Calculated properties

formula; space group; case; theory; remark; result
Ti2Co2Sn; Cmmm; -; DFT (r2SCAN); -; calculated band gap 0.00 eV
ordered SnS0.5Se1.5; Cm; -; rVV10; -; lowest zone-center optical phonon frequency (negative if imaginary) 41.75 cm⁻¹
Y6SnAs2S3; C2/m; -; DFT (r2SCAN); -; "unscreened intraband plasma energy 3.89 eV; minimum unscreened plasma energy over polarizations 3.82 eV; lowest plasmon energy 16.50 eV; αs (opaque sample) 61 %; luminous transmittance T_lum for a 10 nm thin film 52 %; spectral width of the hyperbolic regime 0.00 eV"
ordered Cs0.5K0.5Au2P; I-4m2; -; r2SCAN+rVV10; -; "mean Bader atomic volume of cesium 40.5 Å^3; mean Bader atomic volume of potassium 26.0 Å^3; mean Bader atomic volume of gold 33.0 Å^3; mean Bader atomic volume of phosphorus 23.3 Å^3"
tristrontium tungstate; R-3; -; DFT (r2SCAN); -; "B/G ratio 2.67; longitudinal sound velocity vL 5.24 km/s; shear wave velocity 2.62 km/s; average speed of sound 2.93 km/s; TD 347 K; minimal lattice thermal conductivity (k_min) 0.92 W m-1 K-1"
YAgSn; P63mc; +1.2% biaxial strain parallel to (0001); WC; -; calculated band gap 0.00 eV
Mg2VN3; Cmc21; interstitial H; r2SCAN with HSE06 band edges; -; "trap level Et − Ev (+/0) 2.44 eV; trap depth Ec − Et (+/0) 0.61 eV"
Li2NpSnBr8; P-1; 119Sn Mössbauer resonance; DFT (r2SCAN); -; "δIS (Sn, rel. to CaSnO3 or SnO2) 4.19 mm/s; Sn Mössbauer ΔEQ 0.70 mm/s; EFG Vzz (Sn) -7.66 ×10²¹ V/m²; ηQ(Sn) 0.79"
Ti5In2Bi; I4/mmm; -; DFT (r2SCAN); With all its spins parallel, the crystal lies 7.7 meV per spin above this order in r2SCAN, which is far less than in the model. So its spins don't follow the model, and none of these values can be relied on; asymptotic Curie temperature -61 K
MgZrPt2Sb2; I-42d; at 300 K; DFT (r2SCAN); -; "50% thermal conductivity accumulation frequency at 100 nm grain size 58 cm⁻¹; 90% thermal conductivity accumulation frequency at 100 nm grain size 115 cm⁻¹"
Cr23C6; Fm-3m; -; DFT (r2SCAN); -; "average on-site harmonic force constant for chromium 205 N/m; average on-site harmonic force constant for carbon 197 N/m"
Zr6CN3; R3; gap: HSE06, wavelength: 248, period: 100, width: 30, height: 300; r2SCAN, with independent particles; -; "index of refraction of the film at 248 nm 2.51; film extinction coefficient at 248 nm 1.79"
Mo2RhNi; P4/mmm; -; MACE-MPA-0 (machine-learned potential); -; lowest zone-center optical phonon frequency (negative if imaginary) 116.3 cm⁻¹
(011) Sr2SiS4 surface; P21/m; -; DFT (r2SCAN); -; surface energy σ 0.33 J/m2
bixbyite yttrium oxide; Ia-3; Cl diffusing interstitially, singly positive; hybrid DFT (HSE06); -; energy barrier for three-dimensional migration 1.68 eV
ZrWO4; I41/amd; -; r2SCAN+U; -; average volume per atom 10.6 Å^3/atom